Computed values

Calculations on the indium scandium nitride InSc₅N₆ (#187) with r2SCAN yield a conventional cell volume (12 atoms) of 164.5 Å³.
With PET-OMAD-S (machine-learned potential), we obtain for silver bismuth ditelluride (#166) a unit-cell volume (hexagonal axes, 12 atoms) of 337.8 Å³ and a volume per atom of 28.15 Å³.
With r²SCAN+rVV10, we obtain for disodium disilicate (#9) a unit cell volume (72 atoms) of 965.5 Å³.
With r²SCAN+rVV10, we obtain for the copper gallium rhodium sulfide CuGa₂RhS₅ (#7) a conventional cell volume of 671.8 Å³ and a number of formula units Z of 4.
With PBE, we obtain for rock-salt lithium bromide a cell volume of 167.6 Å³ and a number of atoms in the cell of 8.
Calculations on Cu₆O₅Se (#8) with PBEsol yield a unit cell volume (Z = 2) of 286.3 Å³.
With r2SCAN, we obtain for the bismuth scandium aluminum oxide Bi₂ScAlO₆ (#148) a unit cell volume (hexagonal axes) of 366.2 Å³ and a number of formula units Z of 3.
With optB88-vdW, we obtain for In₂SSe (#160) a cell volume (hexagonal axes) of 353.3 Å³ and a number of formula units Z of 3.
With PBE+D3(BJ), we obtain for the hafnium platinum selenide HfPtSe₄ (#12) a cell volume V of 554.8 Å³ and a number of atoms in the cell of 24.
With r²SCAN+rVV10, we obtain for Y6FeI10 (P-1) a unit cell volume (17 atoms) of 613.7 Å³ and a volume per atom of 36.10 Å³.
Calculations on B₂C₂Mg (#58) with PET-OMat-S (machine-learned potential) yield a volume of the conventional unit cell of 93.47 Å³, a number of atoms in the cell of 10 and a volume per atom of 9.347 Å³.
With PBE, we obtain for O₆Si₂Sn (#5) a cell volume (Z = 2) of 258.8 Å³.
Calculations on cobalt(II) chromite spinel with PBEsol yield a unit cell volume of 555.0 Å³ and a number of formula units Z of 8.
With EAM (force field), we obtain for Ta₄Au intermetallic (#69) (remark: doubtful: it relaxed to a cell whose proportions differ from the given one's by over 8%) a volume of the conventional unit cell (20 atoms) of 363.8 Å³.
Calculations on SrFe2As2 (I4/mmm) with PBEsol yield a cell volume V (Z = 2) of 173.9 Å³.
With r2SCAN, we obtain for Ti2GeSi (P21/m) a volume of the conventional unit cell (8 atoms) of 122.7 Å³.
With r2SCAN, we obtain for Sr₂HgIn₃ intermetallic (#8) a conventional cell volume (12 atoms) of 351.1 Å³.
Calculations on the cesium cerium neptunium selenide Cs₂CeNp₂Se₆ (#12) with r²SCAN+rVV10 yield a unit cell volume (Z = 2) of 793.5 Å³.
With PET-OMat-S (machine-learned potential), we obtain for WMo5 (C2/m) a unit-cell volume of 190.2 Å³, a number of formula units Z of 2 and a volume per atom of 15.85 Å³.
Calculations on scandium orthotantalate (#119) with PBEsol yield a unit-cell volume of 157.4 Å³ and a number of formula units Z of 2.
Calculations on MoS₂Se₄Sn₂ (#156) with rev-vdW-DF2 yield a unit cell volume of 207.7 Å³, a number of formula units Z of 1 and a volume per atom of 23.08 Å³.
With PBEsol, we obtain for AlAs₂Ga₂P (#44) a unit cell volume (12 atoms) of 267.6 Å³ and a volume per atom of 22.30 Å³.
With PBEsol, we obtain for TiAu₂ intermetallic (#139) a unit cell volume (6 atoms) of 99.56 Å³.
Calculations on Li3BN2 (P42/mnm) with HSE06 yield a unit cell volume (12 atoms) of 110.6 Å³ and a volume per atom of 9.216 Å³.